DFT results

W5Mo (space group P4/mmm) was studied in EAM (force field), where its volume equals 16 A^3/atom. Zr2TiAu (space group Ama2) was studied in r2SCAN meta-GGA, where its volume equals 20 A^3/atom.